r2SCAN+rVV10 run on Ag₂GeTe₃ in Cc, (0 1 0)-oriented surface, Te termination above GeTe finished: tensile surface stress averaged over directions = 1.0 N/m
r²SCAN run on CaAg in Cmcm, (110) surface, ending in Ag over Ca finished: tensile surface stress averaged over directions = 0.4 N/m